{"formula": "SiSe2(100) (Ibam) contacted by MnPt(101) (P4/mmm)", "xc": "r2SCAN+rVV10 with HSE06 band edges", "remark": "this method failed a lab check: a barrier's change between two metals on one substrate", "n-SBH [eV]": 1.17, "p-SBH [eV]": 1.49}
{"formula": "PdSi/AlGaSb2(110) stack", "xc": "r2SCAN with HSE06 band edges", "remark": "this method failed a lab check: a barrier's change between two contacts on one III–V crystal; this method failed a lab check: a barrier's change between two nitrides or other such compounds on Si or Ge", "n-SBH [eV]": 0.48, "p-SBH [eV]": 0.37}
{"formula": "Pd/H-terminated diamond(001) stack", "xc": "r2SCAN with HSE06 band edges", "remark": "this method failed its lab check", "n-SBH [eV]": 4.91, "p-SBH [eV]": 0.39}
{"formula": "CuAlO2(11-20) (P63/mmc) contacted by TaO2(101) (P42/mnm), fit 2", "xc": "r2SCAN+rVV10 with HSE06 band edges", "remark": "this method failed a lab check: a barrier's change between two metals on one substrate", "n-SBH [eV]": 1.04, "p-SBH [eV]": 2.46}
{"formula": "In/Ga2AsSb(001) stack", "xc": "r2SCAN with HSE06 band edges", "remark": "this method failed a lab check: a barrier's change between two contacts on one III–V crystal; this method failed a lab check: a barrier's change between two nitrides or other such compounds on Si or Ge", "n-SBH [eV]": 0.27, "p-SBH [eV]": 0.14}
{"formula": "BaGeO3(001) (P212121) contacted by Cu(111) (Fm-3m)", "xc": "r2SCAN+rVV10 with HSE06 band edges", "remark": "this method failed a lab check: a barrier's change between two metals on one substrate", "n-SBH [eV]": 1.85, "p-SBH [eV]": 3.66}
{"formula": "4H-SiC covered by LaTaO4", "xc": "r2SCAN with hybrid band edges", "remark": "a learned potential made the glass; this method failed a lab check: barrier for electrons", "conduction-edge offset (LaTaO4 relative to 4H-SiC) [eV]": 0.462}
{"formula": "Pa-3 CuS2(100) on R-3 In6WO12(11-20)", "xc": "r2SCAN+rVV10 with HSE06 band edges", "remark": "this method failed a lab check: a barrier's change between two metals on one substrate", "n-SBH [eV]": 2.25, "p-SBH [eV]": 1.47}
{"formula": "AuAl2 on BeTe(110)", "xc": "r2SCAN with HSE06 band edges", "remark": "this method failed a lab check: a barrier's change between two contacts on one III–V crystal; this method failed a lab check: a barrier's change between two nitrides or other such compounds on Si or Ge", "n-SBH [eV]": 2.10, "p-SBH [eV]": 0.31}
{"formula": "ScRe2 on 6H-SiC(000-1)", "xc": "r2SCAN with HSE06 band edges", "remark": "this method failed its lab check", "n-SBH [eV]": 0.75, "p-SBH [eV]": 2.16}
{"formula": "Cu3Se2 on Si(111)", "xc": "r2SCAN with HSE06 band edges", "remark": "this method failed its lab check", "n-SBH [eV]": 0.65, "p-SBH [eV]": 0.47}
{"formula": "Mg2PN3(100) (Cmc21) contacted by VN(100) (Fm-3m)", "xc": "r2SCAN+rVV10 with HSE06 band edges", "remark": "this method failed a lab check: a barrier's change between two metals on one substrate", "n-SBH [eV]": 3.18, "p-SBH [eV]": 1.97}
{"formula": "CdS(110) (F-43m) contacted by DyH2(110) (Fm-3m)", "xc": "r2SCAN+rVV10 with HSE06 band edges", "remark": "this method failed a lab check: a barrier's change between two metals on one substrate; 4f levels left out", "n-SBH [eV]": 0.218, "p-SBH [eV]": 1.89}
{"formula": "Fd-3m PrMg2(110) on F-43m BAs(110)", "xc": "r2SCAN+rVV10 with HSE06 band edges", "remark": "this method failed a lab check: a barrier's change between two metals on one substrate; 4f levels left out", "n-SBH [eV]": 1.33, "p-SBH [eV]": 0.43}
{"formula": "ZnCl2(110) (Pna21) contacted by Co2Si(001) (Pnma)", "xc": "r2SCAN+rVV10 with HSE06 band edges", "remark": "this method failed a lab check: a barrier's change between two metals on one substrate", "n-SBH [eV]": 2.35, "p-SBH [eV]": 3.22}
{"formula": "1L-MoTe2 supported on PdTe2", "xc": "r2SCAN+rVV10 with HSE06 band edges", "remark": "this method failed a lab check: a barrier's change between two contacts, against spectra", "n-SBH [eV]": 0.833, "p-SBH [eV]": 0.542}
{"formula": "Sc3RuC4/InAs(001) stack", "xc": "r2SCAN with HSE06 band edges", "remark": "this method failed its lab check", "n-SBH [eV]": -0.65, "p-SBH [eV]": 0.90}
{"formula": "Fm-3m Al(100) on Cmce Ba2PdF6(100)", "xc": "r2SCAN+rVV10 with HSE06 band edges", "remark": "this method failed a lab check: a barrier's change between two metals on one substrate", "n-SBH [eV]": 1.25, "p-SBH [eV]": 2.77}
{"formula": "1L-SnSe2 supported on Pt(111)", "xc": "r2SCAN+rVV10 with HSE06 band edges", "remark": "this method failed a lab check: a barrier's change between two contacts, against spectra", "n-SBH [eV]": 0.096, "p-SBH [eV]": 1.339}
{"formula": "Ca5Si3 on Ge(111)", "xc": "r2SCAN with HSE06 band edges", "n-SBH [eV]": 0.560, "p-SBH [eV]": 0.0923}
{"formula": "P-62m Pd2Si(11-21) on R-3c Ga2O3(01-12)", "xc": "r2SCAN+rVV10 with HSE06 band edges", "remark": "this method failed a lab check: a barrier's change between two metals on one substrate", "n-SBH [eV]": 1.05, "p-SBH [eV]": 3.59}
{"formula": "PtS2(0001) (P-3m1) contacted by Ir(111) (Fm-3m)", "xc": "r2SCAN+rVV10 with HSE06 band edges", "remark": "this method failed a lab check: a barrier's change between two metals on one substrate", "n-SBH [eV]": 0.660, "p-SBH [eV]": 0.540}
{"formula": "ScSi/Cd2SeTe(110) stack", "xc": "r2SCAN with HSE06 band edges", "remark": "this method failed a lab check: a barrier's change between two contacts on one III–V crystal; this method failed a lab check: a barrier's change between two nitrides or other such compounds on Si or Ge", "n-SBH [eV]": 0.0916, "p-SBH [eV]": 1.00}
{"formula": "ScB2/F-terminated diamond(110) stack", "xc": "r2SCAN with HSE06 band edges", "remark": "this method failed its lab check", "n-SBH [eV]": 1.40, "p-SBH [eV]": 3.90}